DFT (PBEsol) run on rhombohedral Cr3ReSi4 in #146 finished: cell volume V (hexagonal axes) = 294.9 Å³, number of atoms in the cell = 24, volume per atom = 12.29 Å³